Calculated properties

At the r²SCAN level, scheelite-type calcium tungstate shows a cell volume (24 atoms) of 311.8 Å³. According to GGA-PBE, ZnYAsO in No. 129 has a cell volume (8 atoms) of 139.9 Å³ and a volume per atom of 17.48 Å³.